First-principles data

SnTa3Se6 in P63/mcm was studied in DFT (r2SCAN), where its volume-specific absorption cross-section σ_abs/V of a small sphere in H₂O (400–700 nm) equals 8.3 μm²/μm³ and its volume-specific absorption cross-section σ_abs/V of a small sphere in H₂O (700–1350 nm) equals 2.1 μm²/μm³.